[r²SCAN] monoclinic HfO2 (space group #14), substitutional calcium on the hafnium site next to a fluorine interstitial defect (remark: Ca_Hf–F_i(-1) can rearrange into a lower defect; the host may rearrange around Ca_Hf–F_i(-1); Ca_Hf–F_i can rearrange into a lower defect; the host may rearrange around Ca_Hf(0); F_i can rearrange into a lower defect): complex binding energy for Ca_Hf^0 + F_i^-1 -> (Ca_Hf-F_i)^-1 (positive if bound) = 1.90 eV
[r²SCAN] ZrHfO4 (space group #7), substitutional strontium on the hafnium site next to a hydrogen interstitial defect, alloy in an ordered configuration (remark: the host may rearrange around Sr_Hf–H_i(+1)): complex binding energy for Sr_Hf^0 + H_i^+1 -> (Sr_Hf-H_i)^+1 (positive if bound) = 0.28 eV